| Compound | Symmetry | Method | Result |
|---|---|---|---|
| PdInIrO6 | P-31c | r2SCAN | unit cell volume (Z = 2) 208.1 Å³ |
| TiHfSr<sub>3</sub>O<sub>7</sub> | No. 107 | PBEsol | unit cell volume (24 atoms) 328.5 Å³ |